At the r2SCAN level, Nb₂Ta₂As₃P₅ in No. 1 shows a unit cell volume of 201.8 Å³ and a number of formula units Z of 1.